| formula | space group | method | cell volume V [Å³] | number of atoms in the cell |
|---|---|---|---|---|
| NaBiO2 | P4mm, No. 99 | PET-MAD-S 1.6+D3(BJ) (machine-learned potential) | 61.09 | 4 |